DFT results

r2SCAN meta-GGA gives hexagonal Hf-Cu compound HfCu2 in P6/mmm a volume of the conventional unit cell of 44.36 Å³ and a number of formula units Z of 1.
BEEF-vdW gives alpha-tin selenide in Pnma a unit-cell volume (8 atoms) of 241.0 Å³.
r2SCAN meta-GGA predicts that LiBe4H5(BH4)4 in P-4 has a unit cell volume of 640.8 Å³, a number of atoms in the cell of 60 and a volume per atom of 10.68 Å³.
r2SCAN meta-GGA predicts that triclinic iron molybdenum selenide FeMo6Se8 in P1 has a cell volume V of 319.5 Å³, a number of atoms in the cell of 15 and a volume per atom of 21.30 Å³.